[r2SCAN+D3(BJ)] Ti₂GeO (R3m, no. 160): unit cell volume (hexagonal axes, 12 atoms) = 150.0 Å³
[PET-OMat-S (machine-learned potential)] In₂SbAs (P4̄m2, no. 115): conventional cell volume (4 atoms) = 132.1 Å³
[r2SCAN+D3(BJ)] Al₂W₅ intermetallic (R3̄m, no. 166): unit cell volume (hexagonal axes) = 322.9 Å³, number of atoms in the cell = 21, volume per atom = 15.38 Å³
[PET-OMat-S (machine-learned potential)] Mo₂SiP (P4mm, no. 99): volume of the unit cell = 55.85 Å³, number of atoms in the cell = 4
[PBE] rock-salt InAs: unit-cell volume = 189.9 Å³, number of formula units Z = 4
[PET-OMATPES (a learned potential that was trained on r2SCAN), at its own relaxed structure and not DFT's] parawollastonite-type CdSiO₃: volume of the conventional unit cell (60 atoms) = 766.8 Å³
[r2SCAN] HfRhSn (P-62m): cell volume = 167.7 Å³, number of formula units Z = 3, volume per atom = 18.63 Å³
[r2SCAN+rVV10] NiZrSe5 (I4/mmm): unit cell volume = 591.9 Å³, number of atoms in the cell = 28, volume per atom = 21.14 Å³
[PET-OMat-S (machine-learned potential)] Hf₂Ge (hafnium germanide) (I4/mcm, no. 140): unit cell volume (12 atoms) = 233.2 Å³
[PBEsol] Mg2Si (Fm-3m): unit-cell volume = 252.8 Å³, number of formula units Z = 4
[HSE06] Na2CaNb4O8 (Cmce): volume of the unit cell (Z = 4) = 694.2 Å³
[r2SCAN] Pd72GeSi23 (P1): unit cell volume (Z = 1) = 1396 Å³
[MACE-MPA-0+D3(BJ) (machine-learned potential)] BN (F-43m): volume of the unit cell (Z = 4) = 47.24 Å³
[rev-vdW-DF2] TiTe₃ (titanium telluride) (P2₁/m, no. 11): volume of the unit cell = 215.3 Å³, number of atoms in the cell = 8
[SevenNet-l3i5 (machine-learned potential)] Cr₆AlSi (chromium aluminum silicide) (Pm3̄, no. 200): unit cell volume = 94.63 Å³, number of atoms in the cell = 8
[LDA] Pb₃CdTe₄ (lead cadmium telluride) (Imma, no. 74): unit cell volume (Z = 4) = 983.6 Å³